BaNi4O8 (space group R-3m) was studied in r2SCAN+U, where its formation energy relative to the convex hull equals 48 meV atom⁻¹ and its density ρ equals 4.68 g cm⁻³.
Within HSE06, Sr2PbMnO6 (space group P21/c) is found to have a highest Mn on-site moment magnitude within atom-centered spheres of 2.68 μ_B.
BaMgZrSe$_4$ (space group P4/nbm, No. 125) was studied in r²SCAN, where its wavenumber of the lowest-lying optical phonon at the Brillouin zone centre (negative if imaginary) equals 35.08 cm^-1, its mean clamped-ion dielectric constant equals 4.672, its static refractive index n(0) averaged over directions equals 2.162 and its birefringence (n$_e$ − n$_o$) equals -0.040.
MgAlGaSe$_4$ (space group P222, No. 16) (1 + 1 superlattice) was studied in PET-OMAD-S (machine-learned potential), where its E$_f$ equals -0.8 eV atom⁻¹.